Within r2SCAN, Ti10O13N3 (Cm) is found to have a smallest eigenvalue of the plasma frequency tensor of 0.69 eV, a ratio of the second-largest to the largest principal plasma energy of 0.39, a solar absorptivity of a planar surface of 60 %, a localized surface plasmon resonance quality factor −ε1/ε2 at 555 nm of 0.00 and a reflectivity at 555 nm of 9 %.
AlMgY3 (Cmcm) (wavelength: 555, thickness: 200) was studied in PBEsol, where its smallest eigenvalue of the plasma frequency tensor equals 1.93 eV, its ratio of the second-largest to the largest principal plasma energy equals 0.97, its reflectivity at 555 nm equals 55 %, its localized surface plasmon resonance quality factor −ε1/ε2 at 555 nm equals 0.13, its CIE 1976 lightness (L*) equals 78.7 and its CIE a* equals 0.00.
BiLa4Se3 (Pm-3m) was studied in r2SCAN+rVV10, where its smallest eigenvalue of the plasma frequency tensor equals 4.26 eV, its ratio of the second-largest to the largest principal plasma energy equals 1, its solar absorptivity of a planar surface equals 56 %, its luminous transmittance in daylight (200 nm film) equals 1 %, its localized surface plasmon resonance quality factor −ε1/ε2 at 555 nm equals 0.00 and its reflectivity at 555 nm equals 24 %.
Within r2SCAN, Ta2YO6 (Pmc21) (wavelength: 633, thickness: 10) is found to have a smallest eigenvalue of the plasma frequency tensor of 0.24 eV, a ratio of the second-largest to the largest principal plasma energy of 0.81, a width of the transparency window above the lowest plasmon of 3.01 eV, a reflectivity at 633 nm of 6 %, a localized surface plasmon resonance quality factor −ε1/ε2 at 633 nm of 0.00 and a CIE 1976 lightness (L*) of 25.
TaZrN2 (P4/mmm) was studied in r2SCAN, where its smallest eigenvalue of the plasma frequency tensor equals 9.68 eV, its ratio of the second-largest to the largest principal plasma energy equals 1, its solar absorptivity of a planar surface equals 10 %, its luminous transmittance in daylight (10 nm film) equals 43 %, its localized surface plasmon resonance quality factor −ε1/ε2 at 633 nm equals 4.70 and its reflectivity at 633 nm equals 92 %.